Computed values

1. La2YWN5 [Fmmm, No. 69]: r2SCAN+rVV10 unit-cell volume (Z = 8) 1074 Å³
2. Ir2O5 [C2/c, No. 15]: r2SCAN unit-cell volume 296.5 Å³, number of formula units Z 4, volume per atom 10.59 Å³
3. gallium phosphate [I-4, No. 82]: PBEsol unit-cell volume (Z = 2) 180.8 Å³
4. cadmium indium sulfide [Ama2, No. 40]: r2SCAN unit-cell volume (Z = 4) 734.9 Å³
5. In2Bi [P6/mmm, No. 191]: PET-OMat-S (machine-learned potential) unit-cell volume 90.96 Å³, number of atoms in the cell 3
6. Pd3Ag2AuO6 [P2/m, No. 10]: HISS unit-cell volume 162.2 Å³, number of formula units Z 1
7. scandium monoboride [R-3m, No. 166]: PBEsol unit-cell volume (hexagonal axes, 12 atoms) 161.4 Å³
8. GaGeSe4 [I-42m, No. 121]: r2SCAN+rVV10 unit-cell volume 312.0 Å³, number of atoms in the cell 12
9. tungsten triselenide [Pm-3m, No. 221]: PBEsol unit-cell volume (Z = 1) 116.4 Å³, volume per atom 29.10 Å³
10. YRhCuSi2 [I-4m2]: LDA unit-cell volume 153.9 Å³, number of formula units Z 2, volume per atom 15.39 Å³
11. Cd2Si2Sb3I3 [Cm, No. 8]: rev-vdW-DF2 unit-cell volume (20 atoms) 589.7 Å³, volume per atom 29.49 Å³
12. Hf2ZrPt2Se10 [Cm, No. 8]: r2SCAN+D3(BJ) unit-cell volume (30 atoms) 724.8 Å³
13. SrAl2Br8 [P2/c, No. 13]: r2SCAN+rVV10 unit-cell volume (22 atoms) 713.2 Å³
14. Mo2CoPtAl8 [R3, No. 146]: r2SCAN unit-cell volume (hexagonal axes) 525.7 Å³, number of atoms in the cell 36, volume per atom 14.60 Å³
15. Bi2O2Se [I4/mmm]: rVV10 unit-cell volume 195.4 Å³, number of formula units Z 2
16. Pb2BiTaO6 [R-3, No. 148]: MACE-MPA-0 (machine-learned potential) unit-cell volume (hexagonal axes) 468.5 Å³, number of formula units Z 3
17. Y2Fe3Ir [R-3m, No. 166]: r2SCAN unit-cell volume (hexagonal axes) 308.3 Å³, number of atoms in the cell 18
18. Zn2Sn2S3Se [Cm, No. 8]: SevenNet-l3i5 (machine-learned potential) (remark: doubtful: it relaxed to a cell whose proportions differ from the given one's by over 8%) unit-cell volume 442.2 Å³, number of formula units Z 2
19. BaSn4 [Cmcm, No. 63]: r2SCAN unit-cell volume 613.6 Å³, number of formula units Z 4, volume per atom 30.68 Å³
20. Np(PO4)F [C2/m, No. 12]: r2SCAN unit-cell volume (Z = 4) 393.1 Å³
21. LuCuS2 [P3m1, No. 156]: r2SCAN unit-cell volume 77.65 Å³, number of formula units Z 1
22. KBiTc2O6 [R3, No. 146]: r2SCAN unit-cell volume (hexagonal axes) 377.4 Å³, number of formula units Z 3
23. GaScAl2N4 [I-4m2, No. 119]: LDA unit-cell volume (16 atoms) 147.2 Å³
24. nickel oxide [Fm-3m, No. 225]: PBE+U unit-cell volume 76.80 Å³, number of formula units Z 4, volume per atom 9.600 Å³